When ordered Rb0.5K2.5P (space group P3m1) (-1.5% (0001) biaxial strain) is calculated with r²SCAN, the E(ε) − E(0) is 2.079 meV per atom and the mean biaxial stress (tension positive) is -0.638 GPa.
When LaYTa2O8 (space group P2) (-1.2% (001) biaxial strain) is calculated with SevenNet-0+D3(BJ) (machine-learned potential), the E(ε) − E(0) is 2.530 meV per atom and the mean biaxial stress (tension positive) is -2.604 GPa.
We ran rigid-ion Morse (force field) on rock-salt zinc monoxide (-1.5% [111] uniaxial strain, lateral dimensions fixed) and found that its E(ε) − E(0) is 2.298 meV per atom and its uniaxial stress (tension positive) is -5.466 GPa.
When PtNi7 (space group P-6m2) (+0.5% uniaxial strain along [11-20]) is calculated with SevenNet-0 (machine-learned potential), the E(ε) − E(0) is 0.170 meV per atom and the uniaxial stress (tension positive) is 0.940 GPa.